First-principles data

We ran PET-OMat-S (machine-learned potential) on Al₂CS (space group P-4m2) (remark: without LO-TO splitting) and found that its highest Γ-point phonon frequency is 695 1/cm.
When CaZrRh₂ (space group P4/mmm) is calculated with DFT (r2SCAN), the bare conduction-electron plasma energy E_p is 4.22 eV, the minimum Drude plasma frequency over polarization directions is 3.89 eV, the energy of the lowest-lying plasmon is 10.87 eV, the LSPR quality factor −ε′/ε″ (λ = 633 nm) is 0.24, the total solar absorptance of an opaque surface is 42 % and the luminous transmittance of a 10 nm thick film is 37 %.
When Rb5I4Cl (space group Immm) is calculated with r²SCAN + spin-orbit coupling, the spin-splitting energy ΔE (VB) is 0.00 meV, the k-linear spin-splitting coefficient of the valence band is 0.00 eV Å, the energy separation of the spin-split conduction bands is 0.00 meV and the k-linear conduction-band spin-splitting coefficient is 0.00 eV Å.
We ran DFT-PBEsol on a neutral Nb vacancy (V_Nb) (site 1 of 4) in Nb₁₅Ru (space group Pm-3m) (Nb-rich limit, 32-atom supercell) and found that its E_f is 3.28 eV.
We ran DFT-PBEsol on Pd₅Mn₂Sb (space group I4/mmm) (remark: not the ground state; without LO-TO splitting) and found that its highest Γ-point phonon frequency is 251 1/cm.
We ran DFT (r2SCAN) on LiRaYS₃ (space group Cmcm) and found that its Li rms displacement from equilibrium along a, ⟨u_a²⟩^(1/2), at 298 K is 0.109 angstrom, its r.m.s. amplitude of vibration of lithium parallel to the b axis at 298 K is 0.123 angstrom, its Li c-axis RMS displacement at 298 K is 0.110 angstrom, its Ra rms displacement from equilibrium along a, ⟨u_a²⟩^(1/2), at 298 K is 0.090 angstrom, its r.m.s. amplitude of vibration of radium parallel to the b axis at 298 K is 0.098 angstrom and its Ra c-axis RMS displacement at 298 K is 0.131 angstrom.
We ran DFT (r2SCAN) on KNpTaO₆ (space group Imma) and found that its electron density-of-states effective mass is 3.9 m0, its effective density of states in the conduction band at 300 K is 1.9e+20 cm⁻³, its energy offset of the next same-spin conduction band is 0.00 eV, its hole DOS mass m_dh is 39 m0, its effective density of states for holes at T = 300 K is 6.1e+21 cm⁻³ and its VB1–VB2 splitting in the spin channel of the VBM is 0.00 eV.
When YMnSiN (space group P4/nmm) is calculated with DFT (r2SCAN), the density of states at the Fermi energy is 0.42 per eV per atom.
When Ta₃Nb₂Te (space group P2₁/c) is calculated with DFT (r2SCAN), the ρ is 10.87 g/cm³, the formation energy ΔE_cp relative to the most competing phases is 81 meV atom⁻¹, the E_coh is 6.60 eV per atom and the N(E_F) is 0.91 per eV per atom.
We ran DFT (r2SCAN) on Ba₂CaNbO₆ (space group Fm-3m) and found that its magnetic moment per atom is 0.10 Bohr magnetons per atom.
We ran DFT-PBEsol on AuAgS₄ (space group P2/c) (+3% biaxial strain parallel to (001)) and found that its E_strain is 7.798 meV atom⁻¹ and its mean in-plane stress σ_∥ (positive = tensile) is 2.075 GPa.
When K₂CdCr₂O₈·2H₂O (space group P-1) (calculated at 300 K) is calculated with DFT (r2SCAN), the cubic force at classical thermal amplitudes (% of harmonic) is 18.
We ran DFT (r2SCAN) on Tb₃Au₃Sb₄ (space group I-43d) and found that its shear modulus G is 43.8 GPa, its Young modulus is 113 GPa, its Poisson's ratio is 0.29, its ρ is 10.6 g/cm³, its hydrostatic bulk modulus is 87.8 GPa and its A_U is 0.00.
We ran hybrid DFT (HSE06) on the (10-12) surface of SrMn2Sb2 (space group P-3m1) (ending in Sb over Mn, from the bulk band edges) and found that its E_vac − E_VBM is 4.42 eV.
We ran DFT (r2SCAN) on BiCrS₂ (space group R-3m) and found that its largest sphere-integrated spin magnetic moment is 2.74 μ_B.
When Ga2ZnGeO6 (space group R3) is calculated with optB86b-vdW, the calculated energy gap is 2.21 eV.